Computed values

| Crystal | Space group | Case | Functional | Result |
|---|---|---|---|---|
| PdPtBi4 | P2_1/c | - | r2SCAN+rVV10 | free-carrier plasma frequency 3.47 eV; root-mean-square Fermi velocity 6.14 ×10⁵ m/s; interconnect figure of merit ρλ 26.7 ×10⁻¹⁶ Ω m²; smallest intraband plasma frequency 3.41 eV; largest principal plasma frequency 3.52 eV; ρλ product along the best axis 25.9 ×10⁻¹⁶ Ω m² |
| Sr2Pd2Ag3 | C2/m | - | r2SCAN | incompressibility 62 GPa |
| TaVO4 | I4_1md | at 600 kelvin | r2SCAN+U | phonon frequency below which 50% of the heat is carried for a grain size of 100 nm 77 cm⁻¹; phonon frequency below which 90% of the heat is carried for a grain size of 100 nm 289 cm⁻¹ |
| InSiAs | Imm2 | temperature: 300 | HSE06 | κph at 300 K along the most thermally conductive direction, from the BTE at the HSE06 level 23.72 W/mK; average lattice thermal conductivity without isotope scattering at 300 K from the Boltzmann transport equation using HSE06 19.04 W/mK; Γ_4ph/Γ_total of heat-carrying modes (300 K, BTE, HSE06) 12.6 %; HSE06 BTE mean free path Λ50 at 50% thermal conductivity accumulation at 300 K 228.0 nm; 300 K lattice thermal conductivity (LTC) along a from the Peierls–Boltzmann equation using HSE06 23.72 W/mK; κL along b at 300 K (BTE, HSE06) 15.20 W/mK |
| Cr2IrB2 | Immm | - | r2SCAN | ⟨μ_spin(Cr)⟩ including induced moments 2.57 μ_B |
| LaPtSi | P2_13 | - | r2SCAN | unscreened Drude plasma energy 1.64 eV; energy of the lowest-lying plasmon 13.44 eV; solar absorptance at zero transmittance 49 %; VLT (10 nm film) 20 %; average imaginary part of the interband relative permittivity (800–2500 nm) 25 |
| ZrWS3Se | Pm | - | r2SCAN+rVV10 | electronic density of states near the Fermi level (within about 0.4 eV) 0.502 states/eV per atom |
| Hf4Fe3Ni | Pmmm | - | r2SCAN+SOC | orbital moment of Ni for c-axis magnetisation 0.043 μ_B; orbital moment μL of Ni for b-axis magnetisation 0.039 μ_B |